According to r²SCAN with HSE06 band edges, a lithium-on-magnesium substitution (Li_{Mg}) in kieserite (MgSO4·H2O) (remark: further charges may be stable) has an emission FWHM at room temperature for electron capture in charge state 0 of 0.91 eV.

According to HSE06 + spin-orbit coupling, Si0.96875Sn0.03125/Si0.375Ge0.625 (substrate: Si(110)) has a conduction band offset ΔEc (positive if lower in the first layer) of 0.154 eV, a valence band offset ΔEv (positive if lower in the second layer) of -0.527 eV, a computed band gap of the first layer of 0.948 eV and a computed band gap of the second layer of 0.575 eV.

According to hybrid DFT (HSE06), ZrHgS2 (No. 166) has a computed bandgap energy of 0.55 eV.

According to r²SCAN+rVV10, K5HCl4 (No. 166) has a hull distance of 8 meV/atom, a cohesive energy of 3.10 eV per atom and a calculated density of 1.95 g/cc.